trigonal GeSi$_3$O$_8$ in P3$_2$21
functional: r²SCAN
phonon-induced slope of E$_g$(T) at 300 K without thermal expansion: -1.01 meV/K
fixed-lattice el-ph contribution to ΔE$_g$(ZPR): -736 meV
fixed-lattice el-ph ΔE$_g$(300 K) including ZPR: -919 meV

monoclinic yttrium tantalate (YTaO$_4$) in P2$_1$/c
functional: r²SCAN
phonon-induced slope of E$_g$(T) at 300 K without thermal expansion: -0.79 meV/K
fixed-lattice el-ph contribution to ΔE$_g$(ZPR): -594 meV
fixed-lattice el-ph ΔE$_g$(300 K) including ZPR: -724 meV